Computed values

Crystal & Space group & System & Theory & Remark & Result \\
\hline
Nb10SnPb & C2/m & -2.25% uniaxial strain along [100], other dimensions held & PET-OMAD-S (machine-learned potential) & - & strain-induced change in total energy 6.849 meV per atom; uniaxial stress (+ tensile, − compressive) -5.437 GPa \\
MoN2 & P-6m2 & -1% biaxial strain parallel to (0001) & DFT (PBEsol) & - & strain-induced change in total energy 4.145 meV per atom; average in-plane stress (tensile positive) -6.860 GPa \\
Se4SnZr & - & nanosheet, biaxial in-plane strain ε = +1% & PET-MAD-S 1.6 (machine-learned potential) & - & strain-induced change in total energy 1.994 meV per atom; mean normal membrane stress (tension positive) 0.736 N/m \\
In2Ga3As4Sb & R3m & -2% biaxial strain in the (0001) plane & PET-OMAD-S (machine-learned potential) & - & strain-induced change in total energy 7.072 meV per atom; average in-plane stress (tensile positive) -2.251 GPa \\
ordered Ge0.25Si0.75 & R3m & -1.6% biaxial strain parallel to (0001) & DFT-LDA & - & strain-induced change in total energy 6.958 meV per atom; average in-plane stress (tensile positive) -3.483 GPa \\
As2Ga3N & I-4m2 & +0.5% biaxial strain parallel to (001) & r2SCAN meta-GGA & - & strain-induced change in total energy 0.458 meV per atom; average in-plane stress (tensile positive) 0.787 GPa \\
ordered Mg0.4Cd0.6S & R3m & +1.5% biaxial strain parallel to (0001) & MS1 & - & strain-induced change in total energy 3.292 meV per atom; average in-plane stress (tensile positive) 1.547 GPa \\
In2Ga4Te5Se & Cm & -1.5% biaxial strain in the (010) plane & PET-MAD-S 1.6+D3(BJ) (machine-learned potential) & - & strain-induced change in total energy 2.462 meV per atom; average in-plane stress (tensile positive) -0.856 GPa \\
I6PbPd & R-3m & -0.75% biaxial strain parallel to (0001) & DFT (PBEsol) & - & strain-induced change in total energy 0.284 meV per atom; average in-plane stress (tensile positive) -0.155 GPa \\
β-InSe & - & +3.38% shear deformation between [11-20] and [1-100] & PET-MAD-S 1.6+D3(BJ) (machine-learned potential) & - & strain-induced change in total energy 2.345 meV per atom; τ 0.758 GPa \\
PtSi2O4 & P21/c & -1% uniaxial strain along [100] & r²SCAN+rVV10 & - & strain-induced change in total energy 1.144 meV per atom; uniaxial stress (+ tensile, − compressive) -3.323 GPa \\
cubic Laves phase Cr2Ta & - & -2% uniaxial deformation along [111] & PET-OMAD-S (machine-learned potential) & - & strain-induced change in total energy 1.827 meV per atom; uniaxial stress (+ tensile, − compressive) -2.243 GPa \\
Al2C6Cl10N2S4 & P-1 & +1% uniaxial deformation along [001] & r²SCAN+D3(BJ) & - & strain-induced change in total energy 0.079 meV per atom; uniaxial stress (+ tensile, − compressive) 0.079 GPa \\
In6WO12 & R-3 & -3.6% uniaxial strain along [0001] & SevenNet-0 (machine-learned potential) & - & strain-induced change in total energy 9.015 meV per atom; uniaxial stress (+ tensile, − compressive) -6.317 GPa \\
θ-Al2Cu & I4/mcm & -2.25% uniaxial deformation along [100] & HSE06 hybrid DFT & - & strain-induced change in total energy 3.783 meV per atom; uniaxial stress (+ tensile, − compressive) -3.031 GPa \\
PSi & C2/m & uniaxial strain ∥ [010]: +3%, transverse dimensions constant & PET-MAD-S 1.6+D3(BJ) (machine-learned potential) & - & strain-induced change in total energy 9.028 meV per atom; uniaxial stress (+ tensile, − compressive) 4.596 GPa \\
sphalerite SeZn & - & uniaxial strain ∥ [110]: +2.25%, transverse dimensions constant & Stillinger-Weber (force field) & - & strain-induced change in total energy 3.786 meV per atom; uniaxial stress (+ tensile, − compressive) 2.423 GPa \\
Al2B6N5P3 & P3m1 & -2% uniaxial deformation along [1-100] & DFT (PBEsol) & - & strain-induced change in total energy 4.157 meV per atom; uniaxial stress (+ tensile, − compressive) -7.434 GPa \\
Pb6CdSe7 & I4/mmm & +1% biaxial strain in the (110) plane & GFN1-xTB (tight binding) & - & strain-induced change in total energy 3.585 meV per atom; average in-plane stress (tensile positive) 2.059 GPa \\
As3Ga7N2P2 & R3m & +0.75% biaxial strain parallel to (0001) & PET-OMat-S (machine-learned potential) & - & strain-induced change in total energy 1.044 meV per atom; average in-plane stress (tensile positive) 1.155 GPa \\
Mn3RuTi4 & Pmmm & ε_biax = -2.4% in the (001) plane, all other strains zero & PET-OMat-S (machine-learned potential) & - & strain-induced change in total energy 20.11 meV per atom; average in-plane stress (tensile positive) -10.44 GPa \\
ordered Cd0.6Zn0.4S0.2Te0.8 & Cm & -1.2% biaxial strain parallel to (010) & Stillinger-Weber (force field) & - & strain-induced change in total energy 2.471 meV per atom; average in-plane stress (tensile positive) -1.129 GPa \\
In6Ir & P4/mmm & ε_biax = -3% in the (001) plane, all other strains zero & DFT (PBEsol) & doubtful: two programs disagree under PBEsol & strain-induced change in total energy 20.37 meV per atom \\
hexagonal O3Y2 & P-3m1 & uniaxial strain ∥ [1-100]: -3.6%, transverse dimensions constant & PET-OMat-S (machine-learned potential) & - & strain-induced change in total energy 14.21 meV per atom; uniaxial stress (+ tensile, − compressive) -9.379 GPa \\
BaF6Si & R-3m & uniaxial strain ∥ [0001]: +3%, transverse dimensions constant & PET-MAD-S 1.6 (machine-learned potential) & - & strain-induced change in total energy 4.375 meV per atom; uniaxial stress (+ tensile, − compressive) 3.388 GPa \\
In2O7Ti2 & C2/m & -1% biaxial strain parallel to (001) & SevenNet-l3i5 (machine-learned potential) & - & strain-induced change in total energy 1.567 meV per atom; average in-plane stress (tensile positive) -1.779 GPa \\
2H-S2W & - & +2% uniaxial deformation along [1-100] & optB86b-vdW & - & strain-induced change in total energy 4.884 meV per atom; uniaxial stress (+ tensile, − compressive) 4.376 GPa \\
Ag5Cu3 & P2/m & +0.8% biaxial strain in the (001) plane & EAM (force field) & - & strain-induced change in total energy 0.732 meV per atom; average in-plane stress (tensile positive) 0.931 GPa \\
BaCa2Sn & Cmcm & +0.8% biaxial strain parallel to (001) & MACE-MPA-0 (machine-learned potential) & doubtful: it relaxed to a cell whose proportions differ from the given one's by over 8% & strain-induced change in total energy 0.704 meV per atom; average in-plane stress (tensile positive) 0.348 GPa \\
NbRhSn half-Heusler & - & +0.75% uniaxial deformation along [111] & r2SCAN meta-GGA & - & strain-induced change in total energy 0.608 meV per atom; uniaxial stress (+ tensile, − compressive) 1.423 GPa \\
antiperovskite Ca3SnO & Pm-3m & +1.5% biaxial strain in the (111) plane & rev-vdW-DF2 & - & strain-induced change in total energy 4.320 meV per atom; average in-plane stress (tensile positive) 1.995 GPa \\
Al2Ga5P4Sb3 & R3m & -2.4% biaxial strain parallel to (10-10) & DFT (PBEsol) & - & strain-induced change in total energy 11.96 meV per atom; average in-plane stress (tensile positive) -3.359 GPa \\